Simulation summary

tetragonal LaC2 (I4/mmm) by PET-OMat-S (machine-learned potential) -> volume of the unit cell (6 atoms) 102.6 Å³
BiPtO4 (C2/c) by r2SCAN+rVV10 -> volume of the unit cell 290.4 Å³, number of formula units Z 4, volume per atom 12.10 Å³
Pr2MoO6 (I4_1/acd) by r2SCAN -> volume of the unit cell (72 atoms) 1054 Å³
Sr3CrO5 (P4/ncc) by r2SCAN -> volume of the unit cell 550.8 Å³, number of atoms in the cell 36
Ti2Mn3Al (C2/m) by r2SCAN -> volume of the unit cell 174.7 Å³, number of atoms in the cell 12, volume per atom 14.56 Å³
CoCdSb2S2 (Pm) by LDA -> volume of the unit cell 119.1 Å³, number of formula units Z 1
Ni2In2O7 (Fd-3m) by B3LYP -> volume of the unit cell (88 atoms) 900.2 Å³, volume per atom 10.23 Å³
Ta28O33 (P4/mmm) by r2SCAN -> volume of the unit cell (Z = 1) 838.1 Å³
HgMn4S2Te3 (R3m) by r2SCAN (remark: not the ground state) -> volume of the unit cell (hexagonal axes) 857.5 Å³, number of atoms in the cell 30
Ba2TiVS6 (P-3m1) by r2SCAN -> volume of the unit cell 226.5 Å³, number of atoms in the cell 10
CuCl3 (C2/m) by rVV10 -> volume of the unit cell (Z = 4) 349.9 Å³
Mg2STe (P3m1) by SevenNet-0 (machine-learned potential) -> volume of the unit cell 227.0 Å³, number of formula units Z 2, volume per atom 28.38 Å³